PBEsol gives ScAlN2 (space group P3m1) (-3% biaxial strain in the (0001) plane) an elastic constant C13 of 135.4 GPa, an elastic constant C33 of 263.2 GPa, an elastic constant C44 of 46.88 GPa, an energy relative to the unstrained cell of 16.16 meV/atom, a mean in-plane stress, positive in tension of -7.476 GPa and a Poisson's ratio (Hill average) of 0.349.

r2SCAN gives KNaO (space group P4/nmm) a density of 2.48 g/cm³ and a cohesive energy of 2.81 eV/atom.

SevenNet-0 (machine-learned potential) predicts that InBP2 (space group P-4m2) has a lowest optical phonon at the zone centre (negative if imaginary) of 133.2 cm⁻¹.

rev-vdW-DF2 gives β-LiAsSe2 a formation energy of -0.58 eV/atom.

PBEsol predicts that IrRhPt2 (space group P3m1) (on the lattice of IrRhAl2) has a resistivity times mean free path, ρλ (in the basal plane) of 4.939 10⁻¹⁶ Ω m² and a resistivity times mean free path, ρλ (along c) of 6.493 10⁻¹⁶ Ω m².

PBE gives LaRu2As2 (space group I4/mmm) (remark: metallic, and in good metals electrons carry most of the heat) an electronic thermal conductivity by Wiedemann Franz at 300 K (r2SCAN) of 8.60 W/(m K), a Debye mean of the sound speeds of 2.68 km/s, a highest sound speed in any direction of 5.50 km/s, a lowest sound speed in any direction of 1.95 km/s, an acoustic impedance of a polycrystal of 38.2 MRayl and a least lattice thermal conductivity at 300 K by Cahill's model of 0.68 W/(m K).

r2SCAN+rVV10 predicts that Na4InBr5 (space group I4/mmm) has a Fröhlich coupling α of the electrons of 2.61, a binding of the electrons' large polaron of 57.4 meV, a binding of the holes' large polaron of 55.7 meV, a mean energy of the longitudinal polar phonons of 21 meV and a static permittivity behind the polarons of 9.9.

r2SCAN gives CsRb3O2 (space group P-4m2) a volume of 27.0 Å³/atom.